DFT results

| compound | space group | method | unit cell volume (16 atoms) [Å³] | volume per atom [Å³] |
|---|---|---|---|---|
| orthorhombic Au$_2$ZnSiS$_4$ | Pmn2$_1$ | r2SCAN+rVV10 | 327.0 | 20.44 |